Calculated properties

* ordered W$_{0.8}$Mo$_{0.2}$ in R$\bar{3}$m: AM05 density of states within about 0.2 eV of the Fermi energy 0.447 states/eV per atom
* Hf$_2$CuSi$_4$ in Cmcm: r²SCAN magnetization M 0.00 μB/atom